First-principles data

formula & symmetry & method & result \\
\hline
cubic Laves phase ZrZn2 & - & DFT (PBE) & unit cell volume (Z = 8) 405.5 Å³ \\
trigonal BaGaGeH & P3m1, #156 & PET-MAD-S 1.6+D3(BJ) (machine-learned potential) & volume of the conventional unit cell (Z = 1) 83.48 Å³; volume per atom 20.87 Å³ \\